With DFT (r2SCAN), we obtain for NiFe12Ge3 (space group Pm-3m) a density of electronic states at ε_F of 0.65 per eV per atom.

With DFT (r2SCAN), we obtain for Ti6IrBi (space group Pm-3) a density of electronic states at ε_F of 1.05 per eV per atom.